Calculated properties

tetragonal Hf5SnGe2 in I4/mcm, no. 140
functional: r2SCAN meta-GGA
n(Ge 4s) per atom summed over filled states: 1.3
EF-referenced center of mass of the occupied Ge 4s partial DOS: -9.18 eV
n(Ge 4p) per atom summed over filled states: 3.0
EF-referenced center of mass of the occupied Ge 4p partial DOS: -3.16 eV

tetragonal Cs2CaBr4 in I4/mmm, no. 139
functional: r2SCAN+rVV10
n(Cs 5p) per atom summed over filled states: 6.0
occupied Cs 5p band center relative to the valence band maximum: -6.48 eV
n(Br 4p) per atom summed over filled states: 5.8
occupied Br 4p band center relative to the valence band maximum: -0.86 eV

low-temperature orthorhombic ammonia borane (NH3BH3)
functional: r2SCAN+rVV10
n(N 2p) per atom summed over filled states: 4.2
occupied N 2p band center relative to the valence band maximum: -5.88 eV
n(H 1s) per atom summed over filled states: 0.7
occupied H 1s band center relative to the valence band maximum: -3.28 eV
n(B 2p) per atom summed over filled states: 2.5
occupied B 2p band center relative to the valence band maximum: -1.17 eV

Rb3Be2PaO6 in P-3m1
functional: r2SCAN meta-GGA
n(O 2p) per atom summed over filled states: 4.9
occupied O 2p band center relative to the valence band maximum: -1.81 eV

monoclinic La6Sb2AsSe3 in C2/m, no. 12
functional: r2SCAN+rVV10
n(La 5d) per atom summed over filled states: 2.0
n(La 4f) per atom summed over filled states: 0.2
EF-referenced center of mass of the occupied La 4f partial DOS: -2.18 eV
n(Sb 5s) per atom summed over filled states: 1.4
EF-referenced center of mass of the occupied Sb 5s partial DOS: -9.22 eV
n(Sb 5p) per atom summed over filled states: 3.7

monoclinic Mg4RhGe in C2/c, no. 15
functional: r2SCAN meta-GGA
n(Rh 4d) per atom summed over filled states: 9.0
EF-referenced center of mass of the occupied Rh 4d partial DOS: -2.12 eV
n(Ge 4s) per atom summed over filled states: 1.8
EF-referenced center of mass of the occupied Ge 4s partial DOS: -8.58 eV
n(Ge 4p) per atom summed over filled states: 4.3
EF-referenced center of mass of the occupied Ge 4p partial DOS: -2.57 eV

orthorhombic VRuRhPt in Pmmm, no. 47
functional: r2SCAN meta-GGA
n(V 3d) per atom summed over filled states: 3.8
EF-referenced center of mass of the occupied V 3d partial DOS: -2.45 eV
n(Ru 4d) per atom summed over filled states: 7.3
EF-referenced center of mass of the occupied Ru 4d partial DOS: -2.82 eV
n(Rh 4d) per atom summed over filled states: 8.2
EF-referenced center of mass of the occupied Rh 4d partial DOS: -3.28 eV

monoclinic CsAg2AtCl2 in P2_1/m, no. 11
functional: r2SCAN+rVV10
n(Cl 3p) per atom summed over filled states: 5.7
occupied Cl 3p band center relative to the valence band maximum: -2.03 eV

tetragonal Ni12Sn3Bi in P4/mmm, no. 123
functional: r2SCAN meta-GGA
n(Ni 3d) per atom summed over filled states: 8.9
EF-referenced center of mass of the occupied Ni 3d partial DOS: -1.85 eV
n(Sn 5s) per atom summed over filled states: 1.5
EF-referenced center of mass of the occupied Sn 5s partial DOS: -8.64 eV
n(Sn 5p) per atom summed over filled states: 2.9
EF-referenced center of mass of the occupied Sn 5p partial DOS: -4.63 eV

monoclinic Cs2WCl4F2 in C2/m, no. 12
functional: r2SCAN+U+rVV10
n(Cs 5p) per atom summed over filled states: 6.0
occupied Cs 5p band center relative to the valence band maximum: -7.31 eV
n(W 5d) per atom summed over filled states: 3.6
occupied W 5d band center relative to the valence band maximum: -3.67 eV
n(Cl 3p) per atom summed over filled states: 5.5
occupied Cl 3p band center relative to the valence band maximum: -2.78 eV

monoclinic Ni3Co2Se8 in C2/m, no. 12
functional: r2SCAN meta-GGA
n(Ni 3d) per atom summed over filled states: 8.6
EF-referenced center of mass of the occupied Ni 3d partial DOS: -2.52 eV
n(Co 3d) per atom summed over filled states: 7.8
EF-referenced center of mass of the occupied Co 3d partial DOS: -1.88 eV
n(Se 4p) per atom summed over filled states: 4.4
EF-referenced center of mass of the occupied Se 4p partial DOS: -3.81 eV

monoclinic SrSb2F12 in C2, no. 5
functional: r2SCAN+rVV10
n(Sb 5s) per atom summed over filled states: 0.6
occupied Sb 5s band center relative to the valence band maximum: -6.67 eV
n(Sb 5p) per atom summed over filled states: 0.8
occupied Sb 5p band center relative to the valence band maximum: -3.49 eV
n(F 2p) per atom summed over filled states: 5.6
occupied F 2p band center relative to the valence band maximum: -1.47 eV

Ag3PSe4 in P-43n
functional: r2SCAN meta-GGA
n(Ag 4d) per atom summed over filled states: 9.9
occupied Ag 4d band center relative to the valence band maximum: -3.89 eV
n(P 3p) per atom summed over filled states: 3.0
n(Se 4p) per atom summed over filled states: 4.6
occupied Se 4p band center relative to the valence band maximum: -3.55 eV

hexagonal Sm2Mn3Cu9P7 in P-6, no. 174
functional: r2SCAN meta-GGA
n(Sm 5d) per atom summed over filled states: 2.4
EF-referenced center of mass of the occupied Sm 5d partial DOS: -4.04 eV
n(Mn 3d) per atom summed over filled states: 5.6
EF-referenced center of mass of the occupied Mn 3d partial DOS: -3.56 eV
n(Cu 3d) per atom summed over filled states: 9.7
EF-referenced center of mass of the occupied Cu 3d partial DOS: -3.93 eV

Zr2TiNi3PdAs4 in Pm
functional: r2SCAN meta-GGA
n(Pd 4d) per atom summed over filled states: 9.2
EF-referenced center of mass of the occupied Pd 4d partial DOS: -3.82 eV
n(As 4s) per atom summed over filled states: 1.6
EF-referenced center of mass of the occupied As 4s partial DOS: -12.17 eV
n(As 4p) per atom summed over filled states: 3.8
EF-referenced center of mass of the occupied As 4p partial DOS: -4.33 eV

orthorhombic TbAl in Pbcm, no. 57
functional: r2SCAN meta-GGA
n(Tb 5d) per atom summed over filled states: 2.2
EF-referenced center of mass of the occupied Tb 5d partial DOS: -1.65 eV
n(Al 3p) per atom summed over filled states: 2.3
EF-referenced center of mass of the occupied Al 3p partial DOS: -2.28 eV

Sr2PtIrN2 in Pmmm
functional: r2SCAN meta-GGA
n(Pt 5d) per atom summed over filled states: 8.6
EF-referenced center of mass of the occupied Pt 5d partial DOS: -3.77 eV
n(Ir 5d) per atom summed over filled states: 7.8
EF-referenced center of mass of the occupied Ir 5d partial DOS: -2.58 eV
n(N 2p) per atom summed over filled states: 4.3
EF-referenced center of mass of the occupied N 2p partial DOS: -4.78 eV

tetragonal Hf2MoCo in P4/mmm, no. 123
functional: r2SCAN meta-GGA
n(Hf 5d) per atom summed over filled states: 3.0
EF-referenced center of mass of the occupied Hf 5d partial DOS: -1.95 eV
n(Mo 4d) per atom summed over filled states: 5.5
EF-referenced center of mass of the occupied Mo 4d partial DOS: -1.53 eV
n(Co 3d) per atom summed over filled states: 7.8
EF-referenced center of mass of the occupied Co 3d partial DOS: -1.92 eV

Rb2ZnTe2 in Ibam
functional: r2SCAN+rVV10
n(Rb 4p) per atom summed over filled states: 6.0
occupied Rb 4p band center relative to the valence band maximum: -10.95 eV
n(Zn 3d) per atom summed over filled states: 10
occupied Zn 3d band center relative to the valence band maximum: -6.33 eV
n(Te 5s) per atom summed over filled states: 1.9
occupied Te 5s band center relative to the valence band maximum: -9.84 eV

tetragonal ScTiAg4Al2 in P4/mmm, no. 123
functional: r2SCAN meta-GGA
n(Al 3p) per atom summed over filled states: 2.9
EF-referenced center of mass of the occupied Al 3p partial DOS: -3.13 eV

orthorhombic TiVCr in Imma, no. 74
functional: r2SCAN meta-GGA
n(Ti 3d) per atom summed over filled states: 2.8
EF-referenced center of mass of the occupied Ti 3d partial DOS: -0.95 eV
n(V 3d) per atom summed over filled states: 4.0
EF-referenced center of mass of the occupied V 3d partial DOS: -1.25 eV
n(Cr 3d) per atom summed over filled states: 5.3
EF-referenced center of mass of the occupied Cr 3d partial DOS: -1.33 eV

Sb4S3 in R-3m
functional: r2SCAN+rVV10
n(Sb 5s) per atom summed over filled states: 1.9
EF-referenced center of mass of the occupied Sb 5s partial DOS: -9.11 eV
n(Sb 5p) per atom summed over filled states: 2.7
n(S 3p) per atom summed over filled states: 4.6
EF-referenced center of mass of the occupied S 3p partial DOS: -3.79 eV

NbPdZn in Cmcm
functional: r2SCAN meta-GGA
n(Nb 4d) per atom summed over filled states: 4.4
EF-referenced center of mass of the occupied Nb 4d partial DOS: -2.32 eV
n(Pd 4d) per atom summed over filled states: 9.4
EF-referenced center of mass of the occupied Pd 4d partial DOS: -3.47 eV
n(Zn 3d) per atom summed over filled states: 10
EF-referenced center of mass of the occupied Zn 3d partial DOS: -7.32 eV

NiPd8Au2 in P-1
functional: r2SCAN meta-GGA
n(Ni 3d) per atom summed over filled states: 8.6
EF-referenced center of mass of the occupied Ni 3d partial DOS: -2.42 eV
n(Pd 4d) per atom summed over filled states: 9.3
EF-referenced center of mass of the occupied Pd 4d partial DOS: -2.40 eV
n(Au 5d) per atom summed over filled states: 9.7
EF-referenced center of mass of the occupied Au 5d partial DOS: -4.18 eV

orthorhombic DyPdGe in Pmmn, no. 59
functional: r2SCAN meta-GGA
n(Dy 5d) per atom summed over filled states: 2.1
EF-referenced center of mass of the occupied Dy 5d partial DOS: -2.77 eV
n(Pd 4d) per atom summed over filled states: 9.2
EF-referenced center of mass of the occupied Pd 4d partial DOS: -3.59 eV
n(Ge 4s) per atom summed over filled states: 1.3
EF-referenced center of mass of the occupied Ge 4s partial DOS: -8.97 eV

rhombohedral Sc4Ru2ZnGa in R-3m, no. 166
functional: r2SCAN meta-GGA
n(Sc 3d) per atom summed over filled states: 1.9
EF-referenced center of mass of the occupied Sc 3d partial DOS: -1.93 eV
n(Ru 4d) per atom summed over filled states: 7.5
EF-referenced center of mass of the occupied Ru 4d partial DOS: -2.06 eV
n(Zn 3d) per atom summed over filled states: 9.9
EF-referenced center of mass of the occupied Zn 3d partial DOS: -7.40 eV

orthorhombic RbNa2As in Pmmn, no. 59
functional: r2SCAN+rVV10
n(Rb 4p) per atom summed over filled states: 6.0
occupied Rb 4p band center relative to the valence band maximum: -11.99 eV
n(As 4s) per atom summed over filled states: 1.8
occupied As 4s band center relative to the valence band maximum: -8.81 eV
n(As 4p) per atom summed over filled states: 4.7
occupied As 4p band center relative to the valence band maximum: -0.66 eV

monoclinic C18H10F2N2O4 in P2_1/c, no. 14
functional: r2SCAN+rVV10
n(N 2p) per atom summed over filled states: 3.5
occupied N 2p band center relative to the valence band maximum: -4.56 eV
n(F 2p) per atom summed over filled states: 5.2
occupied F 2p band center relative to the valence band maximum: -6.17 eV

C20H22Cl2N2O6PdS2 in P-1
functional: r2SCAN+rVV10
n(C 2p) per atom summed over filled states: 2.8
occupied C 2p band center relative to the valence band maximum: -5.36 eV
n(O 2p) per atom summed over filled states: 4.4
occupied O 2p band center relative to the valence band maximum: -4.06 eV
n(S 3p) per atom summed over filled states: 3.1
occupied S 3p band center relative to the valence band maximum: -4.57 eV

Sr2PuRuO6 in P21/c
functional: r2SCAN+U
n(Pu 6d) per atom summed over filled states: 1.6
occupied Pu 6d band center relative to the valence band maximum: -4.55 eV
n(Pu 5f) per atom summed over filled states: 4.9
occupied Pu 5f band center relative to the valence band maximum: -2.06 eV
n(Ru 4d) per atom summed over filled states: 5.9
occupied Ru 4d band center relative to the valence band maximum: -3.76 eV

orthorhombic YPd2Zn10 in Fmmm, no. 69
functional: r2SCAN meta-GGA
n(Y 4d) per atom summed over filled states: 2.7
EF-referenced center of mass of the occupied Y 4d partial DOS: -2.20 eV
n(Pd 4d) per atom summed over filled states: 9.5
EF-referenced center of mass of the occupied Pd 4d partial DOS: -3.40 eV
n(Zn 3d) per atom summed over filled states: 10
EF-referenced center of mass of the occupied Zn 3d partial DOS: -7.54 eV

La4RhAg in F-43m
functional: r2SCAN meta-GGA
n(Ag 4d) per atom summed over filled states: 9.8
EF-referenced center of mass of the occupied Ag 4d partial DOS: -4.63 eV